monoclinic AgSnSbTe<sub>3</sub> in P2<sub>1</sub>/m, 121Sb Mössbauer spectrum by r²SCAN+rVV10 -> Sb Mössbauer isomer shift with respect to InSb -5.87 mm/s, eQV_zz(Sb) 0.75 mm/s, electric field gradient V<sub>zz</sub> at Sb -1.72 ×10²¹ V/m², (V<sub>xx</sub> − V<sub>yy</sub>)/V<sub>zz</sub> at the Sb site 0.17
Hf4FePd in P4/mcc by DFT-r2SCAN -> nearest-neighbour Hf–Fe distance 2.65 Å, shortest Pd–Pd bond length 2.77 Å
Ba8ZnGe2 in C2/m by DFT-r2SCAN -> maximum sphere-projected spin moment 0.25 μ_B
monoclinic neodymium iodate (Nd(IO<sub>3</sub>)<sub>3</sub>) in P2<sub>1</sub>/c, Mg<sub>Nd</sub> center by r²SCAN with HSE06 band edges (remark: further charges may be stable) -> number of unpaired non-4f electrons (q = +2) 1, number of unpaired non-4f electrons (q = +1) 0.00, number of unpaired non-4f electrons (q = -1) 0.00
orthorhombic Li<sub>8</sub>Mg<sub>3</sub>Zn<sub>3</sub>S<sub>10</sub> in Pmm2 by DFT-r2SCAN -> bulk modulus K 56 GPa
orthorhombic YAgAu<sub>2</sub> in Pmmn by DFT-r2SCAN -> interband contribution to ε<sub>2</sub> at 3 eV 5.3, interband contribution to ε<sub>2</sub> at 5 eV 7.2
rhombohedral Ca<sub>2</sub>YAg<sub>9</sub> in R-3m by DFT-r2SCAN -> lightness (L*) 90, CIELAB a* -2, CIELAB yellow-blue coordinate b* 14, metric chroma C*<sub>ab</sub> 14
tetragonal Fe<sub>2</sub>PdNi(100) surface in I4/mmm, 9.0 Å thick film by DFT (LDA) (remark: doubtful: it includes the strain energy of another functional's geometry) -> surface energy per unit area 2.69 J/m2
tetragonal La<sub>2</sub>ZrPt<sub>3</sub>Si<sub>4</sub> in P-4m2 by DFT-r2SCAN -> plasma frequency 3.11 eV, RMS Fermi velocity 4.29 ×10⁵ m/s, product of electrical resistivity ρ and carrier mean free path λ 24.7 ×10⁻¹⁶ Ω m², minimum plasma frequency 1.21 eV, highest plasma frequency ω<sub>p</sub> in any direction 3.71 eV, figure of merit ρλ along the optimal transport axis 17.7 ×10⁻¹⁶ Ω m²
Y3Co2Ga4 in C2/m by DFT-r2SCAN -> average partial charge on yttrium by Bader partitioning 1.64 e, average partial charge on cobalt by Bader partitioning -0.65 e, average partial charge on gallium by Bader partitioning -0.90 e
rhombohedral BaPtZn<sub>2</sub> in R3m by DFT-r2SCAN -> reflectivity at 450 nm 40 %, reflectivity at 550 nm 59 %, reflectivity at 633 nm 60 %, reflectivity at 650 nm 59 %
NiGe4 in P-1 by DFT-r2SCAN -> net magnetic moment μ 0.00 Bohr magnetons per atom
orthorhombic Ge<sub>4</sub>Se<sub>9</sub> in Pca2<sub>1</sub>, F<sub>Se</sub> center, on the 4a site, fractional coordinates 0.15, 0.34, 0.48 by DFT-HSE06 -> (0/+) CTL above the VBM 1.16 eV, (0/+) CTL below the CBM 1.19 eV, (−/0) CTL above the VBM 1.19 eV, (−/0) CTL below the CBM 1.17 eV
tetragonal NiSb<sub>2</sub>O<sub>4</sub>(100) surface in P4<sub>2</sub>/mbc, terminated by SbO<sub>2</sub> (out of Sb<sub>2</sub>O<sub>2</sub>), with Sb (out of Sb<sub>2</sub>O<sub>2</sub>) and O beneath by r²SCAN+U -> Ni magnetic moment (topmost sites, within atomic spheres) 1.67 μ_B
C15H18O4S in P-1 by r²SCAN+rVV10 -> electron effective mass at 7° from the b axis 15 m₀, electron eff. mass (6° off the (100) normal) 35 m₀, electron effective mass at 8° from c* 47 m₀
triclinic C<sub>11</sub>H<sub>15</sub>CuCl<sub>2</sub>N<sub>2</sub>O<sub>2</sub> in P1, at 4 GPa by PET-MAD-S 1.6+D3(BJ) (machine-learned potential) (remark: without LO-TO splitting) -> highest phonon wavenumber at q = 0 (without LO–TO splitting) 3466 cm^-1
monoclinic Ti<sub>5</sub>FeN<sub>6</sub> in C2/m by DFT-PBEsol (remark: not the ground state) -> mean density of states in a window of roughly ±0.4 eV centred on E<sub>F</sub> 0.427 states/eV per atom, electron spin polarization in an energy window around E<sub>F</sub> -6.14 %, largest atomic spin magnetic moment 3.006 μ_B
zinc-blende magnesium selenide by r²SCAN+rVV10 -> electron DOS effective mass 0.22 m₀, effective density of states for electrons at T = 300 K 2.5e+18 per cm³, E<sub>CB2</sub> − E<sub>CB1</sub> 4.31 eV, valence-band hole effective mass 1.3 m₀, hole density-of-states effective mass 4.9 m₀, 300 K effective density of valence-band states N<sub>V</sub> 2.7e+20 per cm³
Pd2CuSn in P4/mmm, neutral Pd-on-Sn antisite, 32-atom cell, from the pure elements by r²SCAN+SOC -> formation enthalpy 0.26 eV
monoclinic Al<sub>3</sub>AsSe<sub>2</sub>S in Cm, temperature: 300 by r²SCAN+rVV10 -> κ<sub>L</sub> along the highest-κ direction at 300 K (r2SCAN, BTE) 19.96 W m-1 K-1, isotropic average of the lattice thermal conductivity tensor at 300 K without isotopic disorder (phonon Boltzmann equation, r2SCAN meta-GGA) 14.63 W m-1 K-1, Γ<sub>4ph</sub>/Γ<sub>total</sub> of heat-carrying phonons at 300 K (r2SCAN, BTE) 10.7 %, phonon mean free path at 50% cumulative lattice thermal conductivity at 300 K (BTE, r2SCAN) 105.8 nm, κ<sub>L</sub> along a at 300 K (BTE, r2SCAN) 12.52 W m-1 K-1, b-axis κ<sub>l</sub> at T = 300 K obtained by solving the BTE with the r²SCAN functional 19.96 W m-1 K-1
cubic Cs<sub>2</sub>LiMoF<sub>6</sub> in Fm-3m by DFT (LDA) -> net magnetic moment μ 0.30 Bohr magnetons per atom
tetragonal Y<sub>5</sub>Te<sub>4</sub>Se in I4/mmm by r²SCAN+rVV10 -> PDOS(E<sub>F</sub>) of yttrium 4d orbitals per eV per atom of Y 0.74, PDOS(E<sub>F</sub>) of tellurium 5s orbitals per eV per atom of Te 0.007, PDOS(E<sub>F</sub>) of tellurium 5p orbitals per eV per atom of Te 0.089, PDOS(E<sub>F</sub>) of selenium 4p orbitals per eV per atom of Se 0.044
monoclinic La<sub>4</sub>CuO<sub>7</sub> in C2/m by DFT-r2SCAN -> electron effective mass along the b axis 0.53 m₀, electron effective mass along [100] 5.7 m₀
monoclinic TlCuTiSe<sub>3</sub> in P2<sub>1</sub>/m by DFT-r2SCAN -> average volume per atom 23.2 Å3/atom
monoclinic lanthanum disilicate (La<sub>2</sub>Si<sub>2</sub>O<sub>7</sub>) in C2/m, O<sub>i</sub> center by DFT-HSE06 (remark: further charges may be stable) -> (+/2+) CTL above the VBM 0.29 eV, (+/2+) CTL below the CBM 5.93 eV, (0/+) CTL above the VBM 0.72 eV, (0/+) CTL below the CBM 5.51 eV, (2−/0) CTL above the VBM 3.01 eV, (2−/0) CTL below the CBM 3.21 eV
hexagonal Hf<sub>3</sub>CuAl<sub>3</sub>Ge<sub>2</sub> in P-62m by DFT-r2SCAN -> nearest-neighbour Cu–Al distance 2.50 Å, nearest-neighbour Al–Ge distance 2.62 Å, nearest-neighbour Hf–Cu distance 2.64 Å
Y2BiPuO8 in Cmmm by r²SCAN+U -> number of 4d electrons per yttrium atom in filled states 1.1, mean energy of the filled yttrium 4d states measured from the valence band edge -2.62 eV, number of 6s electrons per bismuth atom in filled states 1.0, mean energy of the filled bismuth 6s states measured from the valence band edge -8.61 eV, number of 6p electrons per bismuth atom in filled states 1.1, mean energy of the filled bismuth 6p states measured from the valence band edge -4.02 eV
hexagonal Mg<sub>4</sub>Pd<sub>2</sub>GaAl in P-6m2 by DFT-PBEsol -> formation energy -0.50 eV/atom
Pt3Al in I4/mcm, Pb substituting for Pt (site 1 of 2), 1 in 24 by DFT-PBEsol -> substitution energy E<sub>sub</sub> 1.39 eV
monoclinic Gd(C<sub>2</sub>O<sub>4</sub>)Cl·3H<sub>2</sub>O in P2<sub>1</sub>/c by r²SCAN+rVV10 -> average volume per atom 10.4 Å3/atom
tetragonal NbSn<sub>4</sub> in I-42m by PET-OMat-S (machine-learned potential) -> formation energy 0.03 eV/atom
monoclinic CePmCl<sub>5</sub> in P2<sub>1</sub>/m by r²SCAN+U -> local magnetic moment on Ce excluding the Pm 4f moments 1.23 μ_B, site moments without the 4f moments of Pm (Pm) 0.16 μB